Calculated properties

r²SCAN + spin-orbit coupling gives hexagonal Pd2Ge (P-62m) (remark: The undoped crystal's own electrons and holes change the coefficient by 10 μV/K or more up to 10²¹ per cm³ at 300 K, up to 10²¹ at 600 K and up to 10²¹ at 900 K, and the second set's often at heavier doping and lower temperature too. Those values hang on the overlap, and on giving electrons and holes the same relaxation time. HSE06 gives these bands no gap) an intrinsic a-axis thermopower at room temperature of 3 uV/K, an intrinsic a-axis thermopower at 600 K of 5 uV/K, an intrinsic a-axis thermopower at 900 K of 8 uV/K, a S$_c$ (undoped, 300 K) of 4 uV/K, a S$_c$ (undoped, 600 K) of 8 uV/K and a S$_c$ (undoped, 900 K) of 12 uV/K.

HSE06 + spin-orbit coupling gives RbPt$_2$Se$_3$ (R-3m, no. 166) an intrinsic a-axis thermopower at 900 K of -611 uV/K and a S$_c$ (undoped, 900 K) of -605 uV/K.

r²SCAN + spin-orbit coupling gives Ag$_2$HgGeSeS$_3$ (Cm, no. 8) (remark: The undoped crystal's own electrons and holes change the coefficient by 10 μV/K or more up to 10¹⁹ per cm³ at 600 K and up to 10²⁰ at 900 K, and the second set's often at heavier doping and lower temperature too. Those values, of which some even have their sign reversed, hang on the gap, and on giving electrons and holes the same relaxation time. r2SCAN usually makes a gap too narrow. HSE06 gives these bands a gap of 1.04 eV) an intrinsic Seebeck coefficient at room temperature of -522 uV/K, an intrinsic Seebeck coefficient at 600 K of -244 uV/K and an intrinsic Seebeck coefficient at 900 K of -164 uV/K.

HSE06 + spin-orbit coupling predicts that SrSnS$_2$ (P2$_1$/c, no. 14) has an intrinsic Seebeck coefficient at 900 K of -41 uV/K.

HSE06 + spin-orbit coupling predicts that aluminum monoselenide (P6$_3$/mmc, no. 194) has an intrinsic a-axis thermopower at 900 K of -801 uV/K.

HSE06 + spin-orbit coupling predicts that CaSn$_4$Te$_5$ (I4/mmm, no. 139) has an intrinsic a-axis thermopower at room temperature of 152 uV/K, an intrinsic a-axis thermopower at 600 K of 125 uV/K, an intrinsic a-axis thermopower at 900 K of 106 uV/K, a S$_c$ (undoped, 300 K) of 190 uV/K, a S$_c$ (undoped, 600 K) of 70 uV/K and a S$_c$ (undoped, 900 K) of 39 uV/K.

r²SCAN + spin-orbit coupling predicts that alpha-copper indium diselenide (remark: The undoped crystal's own electrons and holes change the coefficient by 10 μV/K or more up to 10¹⁹ per cm³ at 300 K, up to 10²⁰ at 600 K and up to 10²⁰ at 900 K, and the second set's often at heavier doping and lower temperature too. Those values, of which some even have their sign reversed, hang on the gap, and on giving electrons and holes the same relaxation time. r2SCAN can close a real gap) has an intrinsic a-axis thermopower at room temperature of -66 uV/K, an intrinsic a-axis thermopower at 600 K of -68 uV/K, an intrinsic a-axis thermopower at 900 K of -61 uV/K, a S$_c$ (undoped, 300 K) of -60 uV/K, a S$_c$ (undoped, 600 K) of -61 uV/K and a S$_c$ (undoped, 900 K) of -51 uV/K.

HSE06 + spin-orbit coupling gives BaBiSe$_2$F (P4/nmm, no. 129) an intrinsic a-axis thermopower at room temperature of -422 uV/K, an intrinsic a-axis thermopower at 600 K of -274 uV/K and an intrinsic a-axis thermopower at 900 K of -229 uV/K.

r²SCAN + spin-orbit coupling predicts that BeCdSn$_2$As$_4$ (I-4, no. 82) (remark: The undoped crystal's own electrons and holes change the coefficient by 10 μV/K or more up to 10¹⁸ per cm³ at 600 K and up to 10¹⁹ at 900 K, and the second set's often at heavier doping and lower temperature too. Those values, of which some even have their sign reversed, hang on the gap, and on giving electrons and holes the same relaxation time. r2SCAN usually makes a gap too narrow. HSE06 gives these bands a gap of 0.77 eV) has an intrinsic a-axis thermopower at room temperature of -478 uV/K, an intrinsic a-axis thermopower at 600 K of -262 uV/K, an intrinsic a-axis thermopower at 900 K of -174 uV/K, a S$_c$ (undoped, 300 K) of -502 uV/K, a S$_c$ (undoped, 600 K) of -206 uV/K and a S$_c$ (undoped, 900 K) of -67 uV/K.

r²SCAN + spin-orbit coupling predicts that CdAlSbSe (R3m, no. 160) (remark: The undoped crystal's own electrons and holes change the coefficient by 10 μV/K or more up to 10¹⁸ per cm³ at 900 K, and the second set's often at heavier doping and lower temperature too. Those values hang on the gap, and on giving electrons and holes the same relaxation time. r2SCAN usually makes a gap too narrow. HSE06 gives these bands a gap of 1.06 eV) has an intrinsic a-axis thermopower at 600 K of -91 uV/K, an intrinsic a-axis thermopower at 900 K of -81 uV/K, a S$_c$ (undoped, 600 K) of -679 uV/K and a S$_c$ (undoped, 900 K) of -491 uV/K.

HSE06 + spin-orbit coupling gives Ag$_3$Bi$_3$SnSe$_8$ (R-3m, no. 166) an intrinsic a-axis thermopower at room temperature of 79 uV/K, an intrinsic a-axis thermopower at 600 K of 26 uV/K, an intrinsic a-axis thermopower at 900 K of 38 uV/K, a S$_c$ (undoped, 300 K) of 606 uV/K, a S$_c$ (undoped, 600 K) of 326 uV/K and a S$_c$ (undoped, 900 K) of 232 uV/K.

HSE06 + spin-orbit coupling predicts that SrMg$_2$BiSb (P3m1, no. 156) has an intrinsic Seebeck coefficient at 600 K of -104 uV/K and an intrinsic Seebeck coefficient at 900 K of -105 uV/K.

HSE06 + spin-orbit coupling gives Bi$_2$Se$_2$S (R3m, no. 160) an intrinsic a-axis thermopower at room temperature of -323 uV/K, an intrinsic a-axis thermopower at 600 K of -202 uV/K, an intrinsic a-axis thermopower at 900 K of -149 uV/K, a S$_c$ (undoped, 600 K) of 110 uV/K and a S$_c$ (undoped, 900 K) of 234 uV/K.

r²SCAN + spin-orbit coupling predicts that AgHg$_2$InS$_4$ (Cm, no. 8) (remark: The undoped crystal's own electrons and holes change the coefficient by 10 μV/K or more up to 10¹⁹ per cm³ at 300 K, up to 10²⁰ at 600 K and up to 10²⁰ at 900 K, and the second set's often at heavier doping and lower temperature too. Those values, of which some even have their sign reversed, hang on the gap, and on giving electrons and holes the same relaxation time. r2SCAN usually makes a gap too narrow. HSE06 gives these bands a gap of 0.68 eV) has an intrinsic Seebeck coefficient along the direction of highest electrical conductivity at room temperature of -32 uV/K, an intrinsic Seebeck coefficient along the direction of highest electrical conductivity at 600 K of -6 uV/K, an intrinsic Seebeck coefficient along the direction of highest electrical conductivity at 900 K of 1 uV/K, an intrinsic Seebeck coefficient along the second most conductive axis at room temperature of -168 uV/K, an intrinsic Seebeck coefficient along the second most conductive axis at 600 K of -144 uV/K and an intrinsic Seebeck coefficient along the second most conductive axis at 900 K of -137 uV/K.

r²SCAN + spin-orbit coupling predicts that Cd$_2$OS (Cmc2$_1$, no. 36) (remark: The undoped crystal's own electrons and holes change the coefficient by 10 μV/K or more up to 10¹⁸ per cm³ at 600 K and up to 10¹⁹ at 900 K, and the second set's often at heavier doping and lower temperature too. Those values, of which some even have their sign reversed, hang on the gap, and on giving electrons and holes the same relaxation time. r2SCAN usually makes a gap too narrow. HSE06 gives these bands a gap of 1.06 eV) has a S$_c$ (undoped, 300 K) of -789 uV/K, a S$_c$ (undoped, 600 K) of -409 uV/K and a S$_c$ (undoped, 900 K) of -291 uV/K.

r²SCAN + spin-orbit coupling gives cadmium selenide (P6$_3$mc, no. 186) (remark: The undoped crystal's own electrons and holes change the coefficient by 10 μV/K or more up to 10¹⁸ per cm³ at 900 K, and the second set's often at heavier doping and lower temperature too. Those values hang on the gap, and on giving electrons and holes the same relaxation time. r2SCAN usually makes a gap too narrow. HSE06 gives these bands a gap of 1.43 eV) an intrinsic a-axis thermopower at 600 K of -664 uV/K, an intrinsic a-axis thermopower at 900 K of -442 uV/K, a S$_c$ (undoped, 600 K) of -676 uV/K and a S$_c$ (undoped, 900 K) of -470 uV/K.

r²SCAN + spin-orbit coupling gives Cu$_2$HgGeSe$_2$S$_2$ (Fmm2, no. 42) (remark: The undoped crystal's own electrons and holes change the coefficient by 10 μV/K or more up to 10¹⁸ per cm³ at 300 K, up to 10¹⁹ at 600 K and up to 10²⁰ at 900 K, and the second set's often at heavier doping and lower temperature too. Those values, of which some even have their sign reversed, hang on the gap, and on giving electrons and holes the same relaxation time. r2SCAN usually makes a gap too narrow. HSE06 gives these bands a gap of 0.81 eV) an intrinsic Seebeck coefficient at room temperature of -248 uV/K, an intrinsic Seebeck coefficient at 600 K of -121 uV/K and an intrinsic Seebeck coefficient at 900 K of -100 uV/K.

r²SCAN + spin-orbit coupling gives Mo$_2$SeS$_3$ (P3m1, no. 156) (remark: The undoped crystal's own electrons and holes change the coefficient by 10 μV/K or more up to 10¹⁹ per cm³ at 900 K, and the second set's often at heavier doping and lower temperature too. Those values hang on the gap, and on giving electrons and holes the same relaxation time. r2SCAN usually makes a gap too narrow. HSE06 gives these bands a gap of 1.16 eV) an intrinsic a-axis thermopower at 600 K of -199 uV/K, an intrinsic a-axis thermopower at 900 K of -116 uV/K and a S$_c$ (undoped, 600 K) of 468 uV/K.

r²SCAN + spin-orbit coupling gives CaPd$_2$F$_6$ (C2/c, no. 15) (remark: The undoped crystal's own electrons and holes change the coefficient by 10 μV/K or more up to 10¹⁹ per cm³ at 900 K, and the second set's often at heavier doping and lower temperature too. Those values hang on the gap, and on giving electrons and holes the same relaxation time. r2SCAN usually makes a gap too narrow. HSE06 gives these bands a gap of 2.71 eV) an intrinsic Seebeck coefficient at 600 K of 190 uV/K and an intrinsic Seebeck coefficient at 900 K of 130 uV/K.

HSE06 + spin-orbit coupling predicts that LaZnSbO (P4/nmm, no. 129) has an intrinsic a-axis thermopower at room temperature of -199 uV/K, an intrinsic a-axis thermopower at 600 K of -132 uV/K, an intrinsic a-axis thermopower at 900 K of -94 uV/K, a S$_c$ (undoped, 300 K) of -113 uV/K, a S$_c$ (undoped, 600 K) of -59 uV/K and a S$_c$ (undoped, 900 K) of -10 uV/K.

HSE06 + spin-orbit coupling gives AgHg$_2$GaS$_4$ (I-42m, no. 121) an intrinsic a-axis thermopower at 900 K of -508 uV/K and a S$_c$ (undoped, 900 K) of -511 uV/K.

HSE06 + spin-orbit coupling predicts that rucklidgeite (PbBi$_2$Te$_4$) has an intrinsic Seebeck coefficient at room temperature of -43 uV/K, an intrinsic Seebeck coefficient at 600 K of 27 uV/K and an intrinsic Seebeck coefficient at 900 K of 38 uV/K.

r²SCAN + spin-orbit coupling predicts that InSbS (C2/m) (remark: The undoped crystal's own electrons and holes change the coefficient by 10 μV/K or more up to 10¹⁸ per cm³ at 900 K, and the second set's often at heavier doping and lower temperature too. Those values hang on the gap, and on giving electrons and holes the same relaxation time. r2SCAN usually makes a gap too narrow. HSE06 gives these bands a gap of 1.34 eV) has an intrinsic Seebeck coefficient at 600 K of -482 uV/K and an intrinsic Seebeck coefficient at 900 K of -328 uV/K.

HSE06 + spin-orbit coupling predicts that platinum sesquisulfide (R-3m, no. 166) has an intrinsic a-axis thermopower at room temperature of 5 uV/K, an intrinsic a-axis thermopower at 600 K of 10 uV/K and an intrinsic a-axis thermopower at 900 K of 15 uV/K.